DFT results

| compound | space group | theory | remark | result |
|---|---|---|---|---|
| Y4Se5S | C2/m, No. 12 | r²SCAN+rVV10 | - | unit cell volume 555.2 Å³; number of formula units Z 2 |
| Mo4S3Se5 | P3m1 | GFN1-xTB (tight binding) | doubtful: it relaxed to a cell whose proportions differ from the given one's by over 8% | unit-cell volume (12 atoms) 232.4 Å³; volume per atom 19.37 Å³ |